Computed values

Crystal & Space group & Case & Functional & Result & lab value \\
\hline
TiCu4Al & Cmmm & - & r²SCAN & enthalpy of formation -0.22 eV atom⁻¹ & - \\
R8 Ge & - & - & r²SCAN & bulk modulus 65 GPa & Ge (diamond structure, Fd-3m): bulk modulus = 77 GPa (single crystal) \\
LaZn2Ge & P4/mmm, No. 123 & - & r²SCAN & ε_1 at 633 nm -15; imaginary permittivity ε″ at 633 nm 22 & - \\
ZnMnSeS & R3m, No. 160 & at T = 300 K & r²SCAN & lattice component of thermal conductivity (κ_l) 14 W m⁻¹ K⁻¹; isotope-pure lattice thermal conductivity (LTC) 14 W m⁻¹ K⁻¹; lattice thermal conductivity at a grain size of 100 nm 6.4 W m⁻¹ K⁻¹; phonon thermal diffusivity D_ph 7.9 mm²/s; volumetric heat capacity at constant volume 1.74 MJ/(m³ K); heat-capacity-weighted anharmonic phonon linewidth as a percentage of frequency 1.5 & - \\
GaAl2N2As & P3m1 & neutral N-on-As antisite (site 2 of 2), 48-atom cell & HISS & density of states within about 0.4 eV of the Fermi energy 0.045 states/eV per atom & - \\
TiGa2 & I41/amd, No. 141 & - & r²SCAN & CIELAB lightness L* 77; CIELAB red-green coordinate a* 1; CIE b* 3; colour coordinate C* (CIELAB) 3 & - \\
SmSb3Se6 & P21/m, No. 11 & - & r2SCAN+rVV10 & bulk modulus 32 GPa & - \\
CdZn2S2Se & C222, No. 21 & - & r²SCAN & lowest Γ-point phonon frequency excluding acoustic modes (imaginary reported as negative) 27.74 1/cm & - \\
C15H19NO3S & P-1, No. 2 & - & r2SCAN+rVV10 & electric field gradient V_zz at N -10.1 ×10²¹ V/m²; (V_xx − V_yy)/V_zz at the N site 0.32; magnitude of the N quadrupole coupling constant 4.99 MHz; highest pure quadrupole resonance frequency of nitrogen 4.14 MHz; electric field gradient V_zz at S -26.4 ×10²¹ V/m²; (V_xx − V_yy)/V_zz at the S site 0.61 & - \\
RuIrSbTeS2 & P21 & - & r2SCAN+rVV10 & shear modulus 99 GPa; tensile modulus 245 GPa & - \\
MnF3 & P4/m, No. 83 & - & r2SCAN+U & average Bader volume per Mn atom 7.5 Å^3; average Bader volume per F atom 15.0 Å^3 & - \\
ScZr3Rh4 & Pmmm, No. 47 & - & r²SCAN & resistivity–mean free path product along the worst axis 9.98 ×10⁻¹⁶ Ω m² & - \\
YZr3Ir2 & Pmc21, No. 26 & - & r²SCAN & unscreened Drude ħω_p 2.68 eV; minimum Drude plasma frequency over polarization directions 2.40 eV; lowest plasmon frequency 14.33 eV; solar absorptance α_s (opaque) 49 %; visible transmittance T_vis at a film thickness of 10 nm 26 %; hyperbolic spectral bandwidth Δ(ħω) 0.00 eV & - \\
CaRhIn6 & P4/mmm, No. 123 & - & r²SCAN & ε_1 at 633 nm -0.37; imaginary permittivity ε″ at 633 nm 28 & - \\
Pd2Pt(010) & C2/m, No. 12 & - & r2SCAN+rVV10 & surface formation energy 2.27 J/m2 & - \\
Tb2BiO2(001) & I4/mmm, No. 139 & top layer Tb, then 2 O and, on the other side, top layer Bi, then Tb & r²SCAN & average surface energy of the two slab faces 1.33 J/m2; mean tensile surface stress τ (in-plane average) -0.2 N/m & - \\